Calculated properties

Task: estimate the PBEsol result for tetragonal Ca2LiNSe (P4/mmm, #123).
Answer: lowest optical-branch frequency at the BZ center (negative for an imaginary mode) 107.3 1/cm

Task: estimate the r2SCAN result for SnZrTi2O8 (P422).
Answer: average electron effective mass 0.62 m₀

Q: What does HSE06 give for rhombohedral Li2PbMnI6 (lithium lead manganese iodide) (R3, #146)?
A: The magnitude of the largest Mn magnetic moment within atomic spheres is 4.62 μB.

Q: What does r2SCAN give for cubic CuAl5S8 (copper aluminum sulfide) (F-43m, #216)?
A: The C11 is 138 GPa, the C12 is 77.8 GPa and the C44 is 72.1 GPa.